Simulation summary

Formula; Symmetry; Functional; Remark; Magnetic moment [μB/formula unit]
Re₇Fe; Fm3̄m, #225; DFT (r2SCAN); another spin order may be lower; 1.51
Ni₃Pt₂; R3̄m, #166; DFT (r2SCAN); -; 3.0
spinel CoCr2O4; Fd-3m; revTPSS; -; 3.00
ScVO₂(TeO₃)₂; P2₁/c, #14; hybrid DFT (HSE06); -; 0.00
Sc₆Mg₅Tl; Cmmm, #65; DFT (r2SCAN); -; 0.00
Fe2MoO6; P2/c; r2SCAN+U; -; 0.00
CABB double perovskite; -; DFT (PBE); -; 0.00
Bi₄AuMo₂ReO₁₆; P1, #1; DFT (r2SCAN); -; 0.00
CeSn₃; Pm3̄m, #221; DFT (r2SCAN); the magnetic order is undecided; 1.05
L12 TiCo₃; -; DFT (PBE); -; 2.69
Mn2AsTe; P-6m2; DFT (r2SCAN); -; 0.00
chromium selenide bromide; P3m1, #156; hybrid DFT (HSE06); -; 3.0
MgSc₂O₄; Pnma, #62; DFT (r2SCAN); -; 0.00
Ni₄GeSi; Pnma, #62; DFT (r2SCAN); -; 0.00
Ta₅Se₂; I4/mmm, #139; r2SCAN+D4; -; 0.00
RbGdCl₄; P2/c, #13; r2SCAN+rVV10; -; 0.00
BiGaS₃; Ama2, #40; optB86b-vdW; -; 0.00
HfNi₂Zn; Fm3̄m, #225; DFT (r2SCAN); -; 0.00
VCo₃Al₂; P4/mmm, #123; rVV10; other calculations of this phase find no net moment; 2.19
CrNi12Sn3; P4/mmm; optPBE-vdW; another spin order may be lower; 1.50
Ba₃CrMn₂O₉; R3m, #160; PBE+U; another spin order may be lower; 2.00
YbAl₃AmO₇; Cmm2, #35; DFT (r2SCAN); -; 6.0
AlCoNi₂C; P4/mmm, #123; DFT (r2SCAN); another spin order may be lower; 1.31
Na₂MgMn₃O₈; R3̄m, #166; DFT (r2SCAN); another spin order may be lower; 9.00